Calculated properties

When a Vac_O center in C6H5K2NaO7 [P-1] (2i site at (0.41, 0.09, 0.2)) is calculated with r²SCAN+rVV10 with HSE06 band edges (remark: further charges may be stable), the transition level above valence band (+2/+1) is 0.19 eV, the transition level below conduction band (+2/+1) is 6.05 eV, the transition level above valence band (+1/0) is 0.56 eV and the transition level below conduction band (+1/0) is 5.68 eV.

We ran DFT (r2SCAN) on AcRhH6 [R-3m] (under biaxial strain of -3% in the (0001) plane, other dimensions fixed) (remark: without LO-TO splitting) and found that its highest zone-center phonon is 2028 cm-1.